DFT results

## CsCu(SO₄)₂ [#2]
r2SCAN shifted to the HSE06 gap results
theoretical energy difference ΔE (absorption onset minus band gap): 0.04 eV
optical absorption edge at 10 μm⁻¹ (direct transitions only): 2.38 eV
absorption coefficient at 589 nm from direct transitions: 0.00 per μm
theoretical maximum power conversion efficiency of a 0.5 μm thick solar cell from direct absorption: 17.3 %

## BaCaMgBi2 [Cmc21]
r2SCAN shifted to the HSE06 gap + spin-orbit coupling results
theoretical energy difference ΔE (absorption onset minus band gap): 0.68 eV
optical absorption edge at 10 μm⁻¹ (direct transitions only): 1.62 eV
absorption coefficient at 589 nm from direct transitions: 30 per μm
theoretical maximum power conversion efficiency of a 0.5 μm thick solar cell from direct absorption: 0.7 %

## C17H8Br2F4O2 [P-1]
r2SCAN+rVV10 shifted to the HSE06 gap results
theoretical energy difference ΔE (absorption onset minus band gap): 0.39 eV
optical absorption edge at 10 μm⁻¹ (direct transitions only): 3.57 eV
absorption coefficient at 589 nm from direct transitions: 0.00 per μm
theoretical maximum power conversion efficiency of a 0.5 μm thick solar cell from direct absorption: 6.1 %

## Rb₂ZrSe₃ [#63]
r2SCAN+rVV10 shifted to the HSE06 gap results
theoretical energy difference ΔE (absorption onset minus band gap): 0.02 eV
optical absorption edge at 10 μm⁻¹ (direct transitions only): 2.26 eV
absorption coefficient at 589 nm from direct transitions: 1.7 per μm
theoretical maximum power conversion efficiency of a 0.5 μm thick solar cell from direct absorption: 20.8 %

## MgBe2P2 [P-3m1]
r2SCAN shifted to the HSE06 gap results
theoretical energy difference ΔE (absorption onset minus band gap): 2.51 eV
optical absorption edge at 10 μm⁻¹ (direct transitions only): 4.06 eV
absorption coefficient at 589 nm from direct transitions: 0.00 per μm
theoretical maximum power conversion efficiency of a 0.5 μm thick solar cell from direct absorption: 0.1 %

## Li₄Fe₂WTeO₁₂ [#1]
r2SCAN+U shifted to the HSE06 gap results
theoretical energy difference ΔE (absorption onset minus band gap): 0.15 eV
optical absorption edge at 10 μm⁻¹ (direct transitions only): 1.92 eV
absorption coefficient at 589 nm from direct transitions: 17 per μm
theoretical maximum power conversion efficiency of a 0.5 μm thick solar cell from direct absorption: 27.7 %

## Bi2WO6 [P42/mnm]
r2SCAN shifted to the HSE06 gap + spin-orbit coupling results
theoretical energy difference ΔE (absorption onset minus band gap): 0.31 eV
optical absorption edge at 10 μm⁻¹ (direct transitions only): 2.65 eV
absorption coefficient at 589 nm from direct transitions: 0.00 per μm
theoretical maximum power conversion efficiency of a 0.5 μm thick solar cell from direct absorption: 12.2 %

## YHAt2 [P63/mmc]
r2SCAN shifted to the HSE06 gap + spin-orbit coupling results
theoretical energy difference ΔE (absorption onset minus band gap): 0.38 eV
optical absorption edge at 10 μm⁻¹ (direct transitions only): 3.01 eV
absorption coefficient at 589 nm from direct transitions: 0.00 per μm
theoretical maximum power conversion efficiency of a 0.5 μm thick solar cell from direct absorption: 6.2 %

## TlIn₃Br₄ [#65]
r2SCAN+rVV10 shifted to the HSE06 gap results
theoretical energy difference ΔE (absorption onset minus band gap): 0.06 eV
optical absorption edge at 10 μm⁻¹ (direct transitions only): 2.83 eV
absorption coefficient at 589 nm from direct transitions: 3.6 per μm
theoretical maximum power conversion efficiency of a 0.5 μm thick solar cell from direct absorption: 26.9 %

## SrAgMgF₆ [#102]
r2SCAN shifted to the HSE06 gap results
theoretical energy difference ΔE (absorption onset minus band gap): 0.00 eV
optical absorption edge at 10 μm⁻¹ (direct transitions only): 3.20 eV
absorption coefficient at 589 nm from direct transitions: 0.00 per μm
theoretical maximum power conversion efficiency of a 0.5 μm thick solar cell from direct absorption: 4.0 %

## C₁₅H₁₁N₃O₃ [#9]
r2SCAN+rVV10 shifted to the HSE06 gap results
theoretical energy difference ΔE (absorption onset minus band gap): 0.01 eV
optical absorption edge at 10 μm⁻¹ (direct transitions only): 2.76 eV
absorption coefficient at 589 nm from direct transitions: 0.00 per μm
theoretical maximum power conversion efficiency of a 0.5 μm thick solar cell from direct absorption: 7.7 %

## Ag₂V₂O₇ [#15]
r2SCAN shifted to the HSE06 gap results
theoretical energy difference ΔE (absorption onset minus band gap): 0.12 eV
optical absorption edge at 10 μm⁻¹ (direct transitions only): 2.06 eV
theoretical maximum power conversion efficiency of a 0.5 μm thick solar cell from direct absorption: 20.0 %